Computed values

orthorhombic Lu6NiPdSn (#71) by r2SCAN → volume of the conventional unit cell 862.9 Å³, number of formula units Z 4